Simulation summary

ScTa2Ir9 [#123] was studied in r²SCAN (remark: metallic, and in good metals electrons carry most of the heat), where its B/G ratio equals 1.65, its longitudinal speed of sound equals 5.36 km s⁻¹, its transverse sound velocity equals 3.11 km s⁻¹, its mean sound speed equals 3.45 km s⁻¹, its Debye temp. equals 417 K and its κ_L,min equals 1.1 W m-1 K-1.
Within HSE06, Zr_Ga at the Pt(110)/β-Ga2O3(100) interface (1.89×10¹⁴ cm⁻²) (remark: a lone dopant may differ; an idealized interface; the same calculation in r2SCAN failed its lab check on Si and Ge) is found to have a Schottky barrier height change for electrons relative to the clean interface of -0.12 eV.
Within r²SCAN, NaAl(CO3)2 [#148] is found to have a crystallographic density D_x of 2.91 g/cm³ and a cohesion energy of 5.78 eV atom⁻¹.
Bi2Ga4O9 [P21212] was studied in r²SCAN, where its ε(0) equals 16.1.
Within r²SCAN, Pt2AuZn7 [#156] is found to have a mean net atomic charge of Pt from Bader analysis of -1.17 e, a mean net atomic charge of Au from Bader analysis of -0.94 e and a mean net atomic charge of Zn from Bader analysis of 0.47 e.
Within r²SCAN+rVV10 on a learned potential's paths, vacancy-mediated Zn self-diffusion in Zn4TeSe3 [#215] (ion charge: 2, path: the easiest) is found to have an E_m of 1.05 eV.
Within r²SCAN+SOC, NaBi3O2(AsO4)2 [#1] is found to have a spin splitting of the valence band of 10 meV, a linear-in-k valence-band spin-splitting parameter of 0.07 eV Å, an energy separation of the spin-split conduction bands of 84 meV and a spin-splitting coefficient α_CB of 0.54 eV Å.
Mg5SSeTe3 [#160] was studied in PET-MAD-S 1.6 (machine-learned potential), where its lowest optical phonon frequency at Γ (imaginary shown as negative) equals 29.89 cm⁻¹.
CoNiZnAl [#99] was studied in r²SCAN, where its net magnetic moment μ equals 0.00 μB per atom.
Y2Al2SnSi [#38] was studied in r²SCAN, where its C_abs/V of a small sphere in water (400–700 nm) equals 12 μm²/μm³ and its C_abs/V of a small sphere in water (700–1350 nm) equals 4.5 μm²/μm³.
Within r²SCAN, CdMgPtSb [F-43m] is found to have a volume per atom of 19.8 Å3/atom.
Within r²SCAN+rVV10, interstitial Ag in Mg2SnTe4 [I-4] (remark: may include the filling of a band) is found to have a binding energy for single-Ag insertion of -0.52 eV.
Within r²SCAN+rVV10, antimony sulfobromide [#62] (T/K = 300) is found to have an ω at 50% κ_ph accumulation (100 nm grains) of 44 cm⁻¹ and an ω at 90% κ_ph accumulation (100 nm grains) of 108 cm⁻¹.
The (10-17) face of PbSnS2 [#166] was studied in r²SCAN+rVV10, where its VBM depth below vacuum equals 4.41 eV.
Within r²SCAN, AgZn2GaS4 [Pmn21] is found to have a volume per atom of 20.6 Å3/atom.
Within PBEsol, NaSr2AcTe3Se [#6] is found to have a volume per atom of 34.1 Å3/atom.
Al8P5Sb3 [Pm] was studied in PBEsol, where its harmonic mean of the directional hole effective masses equals 0.308 m₀, its Voigt–Reuss–Hill shear modulus equals 35.84 GPa, its polycrystalline Young's modulus (Hill) equals 92.07 GPa, its polycrystalline Poisson's ratio ν (Hill average) equals 0.284 and its empirically predicted hardness H_V equals 5.412 GPa.
Tl2ZrS3 [P21/m] was studied in HSE06, where its theoretical direct gap E_g^dir equals 1.43 eV and its theoretical energy gap including spin-orbit interaction equals 1.41 eV.
Ba8Bi4O17 [#8] was studied in r²SCAN, where its crystallographic density D_x equals 7.01 g/cm³.
HfV2MoO6 [R3] was studied in r²SCAN+U, where its elastic constant C11 equals 291 GPa, its elastic constant C12 equals 148 GPa, its elastic constant C13 equals 148 GPa, its elastic constant C33 equals 278 GPa, its elastic constant C44 equals 70.9 GPa and its elastic constant C14 equals -8.5 GPa.
AgCrO4 [#12] was studied in r²SCAN+rVV10 shifted to the HSE06 gap, where its theoretical onset energy in excess of the band gap E_g equals 0.13 eV, its photon energy hν at the 10 per micron onset of direct absorption equals 2.02 eV and its theoretical maximum power conversion efficiency of a 0.5 μm thick solar cell from direct absorption equals 20.2 %.
Within HSE06, the (11-20) face of ZrTa2SiC4 [#156] (d_slab = 8.4 Å) (remark: doubtful: this k-mesh is coarse for a metal) is found to have a work function Φ of 3.47 eV.
Within r²SCAN, migration of the Br interstitial in fluorite-type calcium fluoride (q = +1) is found to have a migration barrier in all three dimensions of 1.10 eV.
Ba3PbPo3Te [#221] was studied in HSE06 with spin-orbit coupling, where its theoretical band gap equals 0.00 eV.
SrIrZn2 [#160] ((0001) in-plane biaxial strain of -1.5%) was studied in HSE06 (remark: without LO-TO splitting), where its ω_max(Γ) equals 240 cm⁻¹.
Within rVV10, post-perovskite calcium iridate is found to have a mean density of states in a window of roughly ±0.4 eV centred on E_F of 0.533 states/eV per atom.
Within PBEsol, Be2Zn4Se2Te3S [#8] (remark: doubtful) is found to have an average high-frequency dielectric constant of 7.596 and a n_avg (long-wavelength limit, mean over directions) of 2.756.
Within rev-vdW-DF2, CdCuMg2O4 [#25] is found to have a theoretical band gap of 0.00 eV.
YbThGe2O7 [#5] was studied in r²SCAN, where its 5d orbital population per Yb atom (occupied states) equals 0.8, its normalized first moment of the occupied Yb 5d projected density of states about E_F equals -6.82 eV, its 4f orbital population per Yb atom (occupied states) equals 13.8, its 6d orbital population per Th atom (occupied states) equals 1.3 and its normalized first moment of the occupied Th 6d projected density of states about E_F equals -7.34 eV.
Ag6InSb [#187] was studied in r²SCAN, where its total DOS at the Fermi energy calculated with SOC equals 0.24 per eV per atom.
Within r²SCAN, Al2CrS4 [#82] is found to have a B/G ratio of 2.11, a longitudinal speed of sound of 5.31 km s⁻¹, a transverse sound velocity of 2.86 km s⁻¹, a mean sound speed of 3.20 km s⁻¹, a Debye temp. of 340 K and a κ_L,min of 0.78 W m-1 K-1.
InGa2AlO6 [#148] ((0001) in-plane biaxial strain of -0.75%) was studied in PBEsol, where its lowest optical phonon frequency at Γ (imaginary shown as negative) equals 112.0 cm⁻¹, its average high-frequency dielectric constant equals 4.043, its n_avg (long-wavelength limit, mean over directions) equals 2.011 and its birefringence (n_e − n_o) equals -0.165.